Simulation summary

## hexagonal AuMoN2 in P63/mmc, (10-12)-oriented surface
PBEsol results
surface formation energy: 1.95 J/m²

## orthorhombic BaF2 in Pnma, electrons
HSE06 + SOC results
thermoelectric power (TEP) at 300 K with doping of 1e+18 per cubic centimetre: -478 μV/K
thermoelectric power (TEP) at 300 K with doping of 1e+19 per cubic centimetre: -284 μV/K
thermoelectric power (TEP) at 300 K with doping of 1e+20 per cubic centimetre: -122 μV/K
thermoelectric power (TEP) at 300 K with doping of 1e+21 per cubic centimetre: -32 μV/K

## NaYO2 in P63/mmc
r2SCAN results
min. optical phonon freq. at Γ (imag. as negative): 37.13 cm^-1
average high-frequency dielectric constant: 3.333
directionally averaged long-wavelength refractive index: 1.826
ne − no: -0.208

## tetragonal Hf4Ni4Si7 in I4/mmm
r2SCAN results
elastic stiffness constant C11: 353 GPa
elastic stiffness constant C12: 117 GPa
elastic stiffness constant C13: 92.3 GPa
elastic stiffness constant C33: 338 GPa
elastic stiffness constant C44: 93.1 GPa
elastic stiffness constant C66: 129 GPa

## orthorhombic Ca2SnO4 in Pbam
r2SCAN results
shear elastic modulus: 71 GPa
Young's modulus of elasticity: 181 GPa

## tetragonal CsPbBr3, biaxial ε∥ = -1.2%, (001) plane
PBEsol results
effective mass of electrons: 0.22 mₑ

## monoclinic AgBiW2O8 in C2/m
r2SCAN results
calculated lowest direct bandgap: 2.93 eV
calculated Eg (with SOC): 2.42 eV

## WSi2(110)/1L-HfSe2 contact
r2SCAN+rVV10 results
Wad (unrelaxed): 0.760 J/m²
equilibrium interlayer distance deq: 2.805 Å
work function Φ of the contact: 4.285 eV
change in vacuum level upon adsorption of the 2D material: 0.554 eV

## orthorhombic CdAl4S7 in Pmn21
r2SCAN+rVV10 results
principal EFG component Vzz at the Cd site: 25.0 ×10²¹ V/m²
EFG asymmetry (Cd): 0.07

## orthorhombic VFePd4 in Pmmm
r2SCAN + SOC results
spin-only saturation magnetization μ₀M_s: 0.29 T

## As8Te3 in R-3m
r2SCAN+rVV10 results
number of 5p electrons per tellurium atom in filled states: 4.0
band center ε_5p − EF of occupied Te states: -3.49 eV

## M-LiTa3O8
r2SCAN results
mean longitudinal optical phonon energy: 83 meV

## orthorhombic GaAsO4 in Cmmm, with the lattice vectors of AlAsO4
ωB97X results
calculated VBM–CBM gap: 8.81 eV

## orthorhombic Cs4Ca4AsPSb2 in Fmm2
PET-OMat-S+D3(BJ) (machine-learned potential) results
atomic volume: 38.3 A^3/atom

## trigonal BaCa2As2 in P-3m1, with the lattice vectors of BaCa2P2
HSE06 results
calculated VBM–CBM gap: 2.07 eV

## VSb3(PO4)6 in R3
r2SCAN+U shifted to the HSE06 gap results
threshold energy for direct absorption of 1 per micrometer: 3.61 eV
calculated excess of the optical onset over the energy gap: 0.68 eV
threshold energy for direct absorption of 10 per micrometer: 6.00 eV
coefficient of direct absorption for 589 nm light: 0.00 per μm
ideal solar conversion efficiency of a 0.5 micron thick PV cell without phonon-assisted absorption: 1.5 %

## 4Hb-TaSe2 in P63/mmc
r2SCAN+rVV10 results
compression modulus: 46 GPa
measured: TaSe2 (phase not stated): bulk modulus 44 GPa

## Co(C10H8N2)(C2O4) in C2
r2SCAN+rVV10 results
elastic stiffness constant C44: 1.5 GPa
elastic stiffness constant C55: 39.3 GPa
elastic stiffness constant C66: 1.4 GPa
elastic stiffness constant C15: 29.2 GPa
elastic stiffness constant C25: 7.9 GPa
elastic stiffness constant C35: 26.8 GPa

## purple plague (AuAl2)
PBEsol + SOC results
Tc using a Morel–Anderson pseudopotential μ* of 0.10: 0.17 K
Tc using a Morel–Anderson pseudopotential μ* of 0.16: 0.00 K

## RbLaO2(0001)/BAs(111)A stack, fit 3
r2SCAN+rVV10 results
work per unit area to separate the interface into two free surfaces: 0.248 J/m²
shortest distance across the interface: 3.45 Å
potential step due to the interface dipole: -2.72 eV

## triclinic K4CePu3O12 in P-1
r2SCAN results
energy above the hull (EAH): 39 meV/atom
cohesive energy Ec: 5.35 eV/atom
ρ: 6.44 g/cc
heat of formation with spin-orbit effects included: -2.851 eV/atom

## tetragonal Ag2HgGeS4 in I-42m, Ag antisite on the Hg site (AgHg), in the growth regime where the defect forms most readily
r2SCAN with HSE06 band edges results
defect formation energy ΔHD,q (q = +1, EF = EV): 0.90 eV
defect formation energy ΔHD,q (q = 0, EF = EV): 0.80 eV
defect formation energy ΔHD,q (q = -1, EF = EV): 0.84 eV

## Rb2(OH)Br in P21/m, interstitial Rb
r2SCAN+rVV10 with HSE06 band edges results
(0/1+) CTL above the VBM: 4.87 eV
(0/1+) CTL below the CBM: 0.18 eV

## monoclinic K2MoO2S2 in C2/c, holes
HSE06 + SOC results
max. power factor/τ (T = 300 K): 12 ×10¹⁰ W/(m K² s)
max. power factor/τ (T = 600 K): 22 ×10¹⁰ W/(m K² s)
max. power factor/τ (T = 900 K): 26 ×10¹⁰ W/(m K² s)

## cubic CdPb3Se4 in Pm-3m
PET-OMat-S (machine-learned potential) results
heat of formation: -0.51 eV/atom

## rhombohedral ZnAlPSe in R3m, N at the Se position (NSe), in the growth regime where the defect forms most readily
r2SCAN with HSE06 band edges results
formation energy with the Fermi level at midgap: 2.06 eV

## TiNi2P2 in P-3m1
r2SCAN results
principal EFG component Vzz at the Ti site: -0.29 ×10²¹ V/m²
EFG asymmetry (Ti): 0.00
unsigned quadrupole coupling constant (QCC) of Ti: 1.73 MHz
max. NQR freq. (Ti): 0.371 MHz
principal EFG component Vzz at the Ni site: 2.79 ×10²¹ V/m²
EFG asymmetry (Ni): 0.00

## triclinic MgMo2O2(PO4)2 in P-1, T = 600 K
r2SCAN+U results
heat-carrier mean free path (median): 6.7 nm
median group speed of heat-conducting phonon modes: 3.4 km s⁻¹
thermal-conductivity-weighted median phonon lifetime: 2.0 ps

## MgB7 in Imma
Boltzmann equation in r2SCAN results
wave-like tunneling fraction of the lattice thermal conductivity at 300 K from the Boltzmann transport equation with r2SCAN: 5.00 %
mean relative phonon linewidth at 300 K (BTE, r2SCAN): 1.20 %
r2SCAN BTE lattice thermal conductivity at 300 K, averaged over x, y and z: 12.19 W/(m K)
average lattice thermal conductivity at 300 K for a grain size of 50 nm (r2SCAN): 7.1 W/(m K)

## CuMnFe4O8 in F-43m
HSE06 results
largest sphere-integrated Fe moment magnitude: 4.04 μB
largest sphere-integrated Mn moment magnitude: 3.95 μB
largest sphere-integrated Cu moment magnitude: 0.75 μB
largest sphere-integrated O moment magnitude: 0.27 μB

## tetragonal FeNi14Sb in P4/mmm
r2SCAN + SOC results
spin-only saturation magnetization μ₀M_s: 0.76 T

## tetragonal Mg3Rh5Si2 in P4/mbm
r2SCAN results
Rh-4d N(EF) per eV per Rh atom: 0.37
Si-3p N(EF) per eV per Si atom: 0.27